Computed values

[r2SCAN] FeRaN3 in Cmcm, #63: volume = 16.0 Å³ per atom
[PBEsol] SnGe5S2Te4 in Cm: volume = 24.8 Å³ per atom
[r2SCAN] K8Sb2Se in Immm, #71: volume = 38.6 Å³ per atom
[PBEsol] Ti8Nb2CrSb5 in I422: volume = 17.7 Å³ per atom
[PBEsol] Ni3Fe3Sb2As in P-6, #174 (remark: not the ground state): volume = 13.9 Å³ per atom
[SOGGA] MoCu2Ni in P4/mmm: volume = 12.3 Å³ per atom
[r²SCAN+D3(BJ)] SiF4 in I-43m, #217, pressurized to 2 GPa (remark: doubtful): volume = 12.9 Å³ per atom
[r2SCAN] RuMgCa2O6 in P2_1/c, #14: volume = 11.3 Å³ per atom